First-principles data

| Formula | Symmetry | Method | Remark | Result |
|---|---|---|---|---|
| RhLaMgSi2 | F222 | MACE-MPA-0 (machine-learned potential) | - | unit cell volume 379.4 Å³; number of formula units Z 4; volume per atom 18.97 Å³ |
| GaIn2NaCl4 | P2/m | r2SCAN | - | unit cell volume 227.4 Å³; number of atoms in the cell 8 |
| Ga2V3HfC2 | P3m1 | r2SCAN | - | cell volume V 102.9 Å³; number of atoms in the cell 8; volume per atom 12.86 Å³ |
| VMoO3 | R3c | r2SCAN+U+rVV10 | - | conventional cell volume (hexagonal axes) 329.1 Å³; number of formula units Z 6 |
| Cu6Pd6La | Immm | r2SCAN | - | unit cell volume (Z = 2) 379.3 Å³; volume per atom 14.59 Å³ |
| CuNiRhTa | I-4m2 | r2SCAN | - | unit-cell volume 106.0 Å³; number of formula units Z 2 |
| In2GeTe | I-42d | r2SCAN | - | unit cell volume 523.5 Å³; number of atoms in the cell 16 |
| germanium(II) fluoride | Pnma | PBE | doubtful: it relaxed to a cell whose proportions differ from the given one's by over 8% | unit cell volume 174.3 Å³; number of formula units Z 4 |
| PtNiRu2 | P4/mmm | vdW-DF-cx | - | volume of the unit cell (4 atoms) 53.05 Å³ |
| PtMo | Pmma | OFR2 | - | unit-cell volume 59.86 Å³; number of atoms in the cell 4 |
| Co12WNbTa2 | I4/mmm | MACE-MPA-0 (machine-learned potential) | - | cell volume 386.3 Å³; number of formula units Z 2 |
| YAuSb | F-43m | r2SCAN+rVV10 | - | unit-cell volume (12 atoms) 306.2 Å³ |
| B2 YAu | Pm-3m | PET-OMat-S (machine-learned potential) | - | conventional cell volume (Z = 1) 46.80 Å³ |
| Pd14TiZr | P4/mmm | r2SCAN | - | cell volume V 243.2 Å³; number of formula units Z 1 |
| Al4CuPtRh2 | R-3m | OFR2 | - | cell volume (hexagonal axes, Z = 3) 320.3 Å³; volume per atom 13.34 Å³ |
| SrCa2GeS4 | P31 | r2SCAN | - | unit cell volume (Z = 3) 583.2 Å³ |
| Al6NbTa | Amm2 | PBEsol | - | unit cell volume 749.6 Å³; number of atoms in the cell 48 |
| NiLiF4 | P2 | r2SCAN+U | - | conventional cell volume 124.6 Å³; number of atoms in the cell 12; volume per atom 10.38 Å³ |
| YSi2 | Fddd | PBEsol | - | conventional cell volume 448.7 Å³; number of atoms in the cell 24; volume per atom 18.70 Å³ |
| SnGeSi6 | Pm | LDA | - | cell volume 169.9 Å³; number of formula units Z 1 |
| β-cristobalite-type germanium(IV) oxide | I-42d | r2SCAN-L | - | cell volume V 190.8 Å³; number of atoms in the cell 12 |
| ZnPbSSe | R-3m | PBEsol | - | conventional cell volume (hexagonal axes, Z = 6) 518.8 Å³; volume per atom 21.61 Å³ |
| NbCo | Pmma | HSE06 | - | unit cell volume 54.94 Å³; number of atoms in the cell 4 |
| gold(II) fluoride | Pbca | r2SCAN+rVV10 | doubtful | volume of the unit cell 179.1 Å³; number of atoms in the cell 12; volume per atom 14.92 Å³ |